Simulation summary

| compound | space group | functional | remark | total magnetic moment [μB/formula unit] |
|---|---|---|---|---|
| Mn3SnGe2 | P6/mmm | r2SCAN meta-GGA | - | 0.00 |
| PbHg2I6 | C2/m, #12 | r²SCAN+rVV10 | - | 0.00 |
| Fe3CoB4 | Imm2, #44 | r²SCAN+rVV10 | another spin order may be lower | 4.74 |
| RbAu2In5 | Immm, #71 | r2SCAN meta-GGA | - | 0.00 |
| Co4Al5Si | C2/m, #12 | r2SCAN meta-GGA | - | 0.00 |
| NbCo2Rh | P4/mmm, #123 | r2SCAN meta-GGA | - | 1.79 |
| AgAlTe2 | I-42d, #122 | B3LYP | - | 0.00 |
| PtNi2 | Cmcm | GGA-PBE | - | 1.61 |
| TiC6 | R-3m | r2SCAN meta-GGA | - | 0.00 |
| CoTi | Pm-3m, #221 | optB86b-vdW | - | 0.60 |
| Mn5Fe5C4 | P1, #1 | r2SCAN meta-GGA | - | 24.52 |
| TiCuGa | Immm, #71 | r2SCAN meta-GGA | - | 0.00 |
| Hf2Te | C2/m, #12 | r²SCAN+rVV10 | - | 0.00 |
| ZrSiTe | P4/nmm | GGA-PBE | - | 0.00 |
| Ba2FeInO6 | Fm-3m, #225 | HSE06 hybrid DFT | not the ground state | 3.00 |
| RuIrO4 | Cmmm, #65 | r2SCAN meta-GGA | - | 0.00 |
| KMoO2N | Pbcm | r²SCAN+rVV10 | - | 0.00 |
| R-Nb2O5 | C2/m, #12 | r²SCANh | - | 0.00 |
| ZrAs | Fm-3m | r2SCAN meta-GGA | - | 0.00 |
| LaCr2AlO6 | R3, #146 | WC | not the ground state | 6.0 |
| NaCl-type ZnS | - | r2SCAN meta-GGA | - | 0.00 |
| D022 VNi3 | I4/mmm | vdW-DF-cx | - | 0.00 |
| SrMn2As2 | P-3m1, #164 | GGA-PBE | - | 0.00 |
| TbSbTe | P4/nmm, #129 | r²SCAN+rVV10 | 4f moments left out | 0.00 |
| Ga2TeSe2 | I41md, #109 | r²SCAN+rVV10 | - | 0.00 |
| Mn3Ni12As | Im-3m, #229 | r2SCAN meta-GGA | - | 17.9 |
| Ag2CuMgF6 | P21/c, #14 | r²SCAN+U | - | 0.00 |
| Rb2CuP3S9 | P1, #1 | HSEsol | - | 0.00 |
| B1 CrN | - | revPBE | not the ground state | 2.62 |
| KLiO2 | P63/mmc, #194 | r2SCAN meta-GGA | - | 0.00 |
| Ba3Pb4Te7 | R3, #146 | r²SCAN+rVV10 | - | 0.00 |
| CaMn2O3 | Cmmm, #65 | BEEF-vdW | another spin order may be lower | 7.22 |